Simulation summary

formula & space group & system & theory & maximum n-type thermoelectric figure of merit at 900 K (κ$_{L}$ scaled from 300 K) \\
\hline
spinel Rh$_{2}$ZnO$_{4}$ & - & temperature: 300 & derived from AMSET without the carriers' screening of phonons (r2SCAN's bands fitted to HSE06's, with spin-orbit coupling), and from the phonons' Boltzmann equation (r2SCAN) & 0.15 \\
Mg$_{2}$BaS$_{3}$ & Immm, No. 71 & - & derived from AMSET without the carriers' screening of phonons (r2SCAN's bands fitted to HSE06's, with spin-orbit coupling), and from the phonons' Boltzmann equation (r2SCAN) & 0.165 \\